DFT results

Compound; Space group; System; Theory; Remark; Result; experiment
Th2S3-type Ti2O3; -; -; r2SCAN+U and HSE06; -; "high-frequency relative permittivity 10.9; ε_ionic 10.1; real part of the refractive index 3.29; double refraction 0.994; reflectance R (hν < Eg) 0.285; electronic polarizability αe 8.45 Å³ per formula unit"; Ti2O3 (R-3c): electronic permittivity 27.7 (along c, IR reflectance oscillator fit)
monoclinic GdC2; No. 15; -; HSE06; without LO-TO splitting; ω_max(Γ) 1756 cm^-1; -
orthorhombic Ir3Rh2Ba2B4; No. 69; -; r2SCAN; -; density of states at the Fermi level 0.33 per eV per atom; -
Hf4Rh12P; Im-3m; -; r2SCAN; -; "avg. Bader charge (Hf) 1.81 e; avg. Bader charge (Rh) -0.63 e; avg. Bader charge (P) 0.35 e"; -
tetragonal Cu2Bi2YO4Se2; No. 139; -; r2SCAN; -; "avg. Bader charge (Y) 2.29 e; avg. Bader charge (Bi) 1.83 e; avg. Bader charge (Cu) 0.43 e; avg. Bader charge (O) -1.32 e; avg. Bader charge (Se) -0.76 e"; -
face-centered cubic Al (100) deposited on stannite-type Cu2CdSnTe4 (001); -; -; r2SCAN+rVV10 with HSE06 band edges; this method failed a lab check: a barrier's change between two metals on one substrate; "Schottky barrier to the conduction band 0.07 eV; Schottky barrier to the valence band 0.44 eV"; -
tetragonal Tl2CdSiSe4; No. 121; -; PBEsol; -; lowest Γ-point phonon frequency excluding acoustic modes (imaginary reported as negative) 25.70 cm^-1; -
NaBiCu2F8; I422; -; HSE06; -; "theoretical min. direct gap 4.99 eV; theoretical electronic band gap Eg with SOC included 4.79 eV"; -
monoclinic ZnNa2O2; No. 14; -; r2SCAN; -; max. polar LO freq. 595 cm^-1; -
Ca2NF; Fd-3m; electrons; r2SCAN + spin-orbit coupling; -; "Seebeck coefficient at 300 K and a carrier concentration of 1e+18 cm⁻³ -402 uV/K; Seebeck coefficient at 300 K and a carrier concentration of 1e+19 cm⁻³ -212 uV/K; Seebeck coefficient at 300 K and a carrier concentration of 1e+20 cm⁻³ -69 uV/K"; -
hexagonal MgKP3O9; No. 188; F incorporated on the O sublattice, position 12l, fractional coordinates 0.07, 0.41, 0.12, optimal growth conditions for incorporating the defect; r2SCAN with HSE06 band edges; -; defect formation energy E^f for a mid-gap Fermi level 1.29 eV; -
TiVTc4; P4/mmm; -; PBEsol; -; average volume per atom 14.0 Å³/atom; -
monoclinic C10H16Cl2N4; No. 15; -; r2SCAN+rVV10; -; splitting of the top two valence bands 0.00 eV; -
monoclinic BiSrSe3; No. 12; -; r2SCAN+rVV10; -; single-crystal elastic constant C46 2.3 GPa; -
film of hexagonal Ti2AlC (0001) on yellow TlI (010); -; -; r2SCAN+rVV10; -; "shortest distance across the interface 2.75 Å; interface dipole Δ 0.65 eV"; -
tetragonal Ga2CoV; No. 123; -; r2SCAN; -; magnetization M 0.00 μB per atom; -
tetragonal CdNaKTe2; No. 119; -; PBEsol; -; "orientationally averaged effective hole mass (harmonic average) 0.410 m_0; Voigt–Reuss–Hill shear modulus 4.91 GPa; Hill-averaged Young's modulus 13.57 GPa; C11 39.42 GPa; C12 9.59 GPa"; -
Na2Ni2PaS4; C2/m; -; r2SCAN; -; absolute local spin moment on Ni including SOC 0.30 μB; -
cubic CaSrBa2; No. 216; (110) surface, slab thickness = 13.3 Å; r2SCAN; doubtful; DOS within ~0.2 eV of EF 1.433 states/eV per atom; -
tetragonal Ga3ZnPt4Sr2; No. 115; -; r2SCAN; -; "N_4d(EF) of Sr in states/(eV·Sr atom) 0.37; N_5d(EF) of Pt in states/(eV·Pt atom) 0.36; N_3d(EF) of Zn in states/(eV·Zn atom) 0.009; N_4s(EF) of Ga in states/(eV·Ga atom) 0.094; N_4p(EF) of Ga in states/(eV·Ga atom) 0.51"; -
monoclinic Cu2LaO4; No. 15; -; r2SCAN; -; single-crystal elastic constant C46 -5.7 GPa; -
cubic Cd3MgTe4; No. 215; Te vacancy; r2SCAN+rVV10 with HSE06 band edges; further charges may be stable; "E(2+/0) - E_VBM 0.97 eV; E_CBM - E(2+/0) 1.02 eV; E(0/2−) - E_VBM 1.77 eV; E_CBM - E(0/2−) 0.23 eV"; -
tetragonal Ni3PdFeMn3; No. 99; -; MACE-MPA-0 (machine-learned potential); doubtful: it relaxed to a cell whose proportions differ from the given one's by over 8%; lowest Γ-point phonon frequency excluding acoustic modes (imaginary reported as negative) 85.38 cm^-1; -
tetragonal AlInP2; No. 122; (001) biaxial strain, ε∥ = +3%, ε⊥ = 0; r2SCAN; -; lowest Γ-point phonon frequency excluding acoustic modes (imaginary reported as negative) 89.59 cm^-1; -
tetragonal Ga12ZnY3; No. 123; -; r2SCAN; -; "plasma energy ħω_p 5.40 eV; root mean square (RMS) electron velocity on the Fermi surface 8.07 ×10⁵ m/s; interconnect figure of merit ρλ 14.9 ×10⁻¹⁶ Ω m²; minimum plasma frequency 3.88 eV; plasma frequency along the direction where it is highest 6.01 eV; ρ × λ (best axis) 12.5 ×10⁻¹⁶ Ω m²"; -
tetragonal CaLi2GeO4; No. 121; Al incorporated on the Ge sublattice; HSE06; -; "E(1+/0) - E_VBM 1.09 eV; E_CBM - E(1+/0) 5.09 eV; E(0/1−) - E_VBM 1.15 eV; E_CBM - E(0/1−) 5.03 eV"; -
Li2CuFeO4; I-4m2; -; r2SCAN+U; -; theoretical min. direct gap 0.65 eV; -
Sr2Au3Al4Sn; P-4m2; -; r2SCAN; -; "absorption cross section per unit volume of a small sphere in water from 400 to 700 nm 20 μm²/μm³; absorption cross section per unit volume of a small sphere in water from 700 to 1350 nm 6.1 μm²/μm³"; -
orthorhombic IOF3; No. 19; -; r2SCAN+rVV10; -; specific heat capacity at constant volume cV (T = 298 K) 0.507 J/(g K); -
Mo (110)/X1 oxyorthosilicate-type La2SiO5 (100) interface; -; -; r2SCAN+rVV10 with HSE06 band edges; -; Schottky barrier to the conduction band 2.19 eV; -
Y3Ir3Zn; Cmcm; -; r2SCAN; -; "N_4d(EF) of Y in states/(eV·Y atom) 0.53; N_5d(EF) of Ir in states/(eV·Ir atom) 0.42; N_3d(EF) of Zn in states/(eV·Zn atom) 0.015"; -
monoclinic SrCO3; No. 11; -; HSE06; -; "theoretical min. direct gap 6.67 eV; theoretical electronic band gap Eg with SOC included 6.52 eV"; -